First-principles data

Calculations on La6CoGa2 (P-62m, hexagonal) with DFT-r2SCAN yield an interband imaginary permittivity ε″ at 0.5 eV of 98, an interband imaginary permittivity ε″ at 0.75 eV of 85, an interband imaginary permittivity ε″ at 1 eV of 55, an interband imaginary permittivity ε″ at 1.25 eV of 39, an interband imaginary permittivity ε″ at 1.5 eV of 30 and an interband imaginary permittivity ε″ at 2 eV of 24.

With DFT-r2SCAN, we obtain for MgTiCuIn (P4mm) an interband imaginary permittivity ε″ at 3 eV of 23 and an interband imaginary permittivity ε″ at 5 eV of 6.4.

Calculations on AgAuGa4 (P4/mmm) with DFT-r2SCAN yield an interband imaginary permittivity ε″ at 3 eV of 8.5 and an interband imaginary permittivity ε″ at 5 eV of 3.3.

Calculations on SrLa2Zn (P4/mmm, tetragonal) with DFT-r2SCAN yield an interband imaginary permittivity ε″ at 3 eV of 5.4 and an interband imaginary permittivity ε″ at 5 eV of 4.8.

Calculations on La8PdSn2 (C2/m, monoclinic) with DFT-r2SCAN yield an interband imaginary permittivity ε″ at 3 eV of 12 and an interband imaginary permittivity ε″ at 5 eV of 5.4.

With DFT-r2SCAN, we obtain for BaMg6Cd2 (P4/mmm, tetragonal) an interband imaginary permittivity ε″ at 3 eV of 5.0 and an interband imaginary permittivity ε″ at 5 eV of 1.5.

With DFT-r2SCAN, we obtain for Hf4BC2 (Cmcm, orthorhombic) an interband imaginary permittivity ε″ at 3 eV of 10 and an interband imaginary permittivity ε″ at 5 eV of 9.1.

Calculations on Cr2MnZn (P4mm, tetragonal) with DFT-r2SCAN yield an interband imaginary permittivity ε″ at 3 eV of 22 and an interband imaginary permittivity ε″ at 5 eV of 9.1.

Calculations on Ag7Au4Sb (C2/m) with DFT-r2SCAN yield an interband imaginary permittivity ε″ at 0.5 eV of 80, an interband imaginary permittivity ε″ at 0.75 eV of 61, an interband imaginary permittivity ε″ at 1 eV of 48, an interband imaginary permittivity ε″ at 1.25 eV of 35, an interband imaginary permittivity ε″ at 1.5 eV of 26 and an interband imaginary permittivity ε″ at 2 eV of 12.

Calculations on Y2Zn3Al (Fmmm, orthorhombic) with DFT-r2SCAN yield an interband imaginary permittivity ε″ at 0.5 eV of 59, an interband imaginary permittivity ε″ at 0.75 eV of 27, an interband imaginary permittivity ε″ at 1 eV of 14, an interband imaginary permittivity ε″ at 1.25 eV of 25, an interband imaginary permittivity ε″ at 1.5 eV of 18 and an interband imaginary permittivity ε″ at 2 eV of 11.

Calculations on La4PtGa3 (Pmm2, orthorhombic) with DFT-r2SCAN yield an interband imaginary permittivity ε″ at 0.5 eV of 68, an interband imaginary permittivity ε″ at 0.75 eV of 55, an interband imaginary permittivity ε″ at 1 eV of 35, an interband imaginary permittivity ε″ at 1.25 eV of 28, an interband imaginary permittivity ε″ at 1.5 eV of 23 and an interband imaginary permittivity ε″ at 2 eV of 20.

Calculations on TaMo5 (Cmmm, orthorhombic) with DFT-r2SCAN yield an interband imaginary permittivity ε″ at 0.5 eV of 40, an interband imaginary permittivity ε″ at 0.75 eV of 22, an interband imaginary permittivity ε″ at 1 eV of 27, an interband imaginary permittivity ε″ at 1.25 eV of 33, an interband imaginary permittivity ε″ at 1.5 eV of 33 and an interband imaginary permittivity ε″ at 2 eV of 27.